## VWSe₃Te [P3m1, no. 156]
rVV10 results
conventional cell volume: 134.9 Å³
number of atoms in the cell: 6

## RbLi2I2Br [Pmn21]
r2SCAN+rVV10 results
conventional cell volume (12 atoms): 432.0 Å³
volume per atom: 36.00 Å³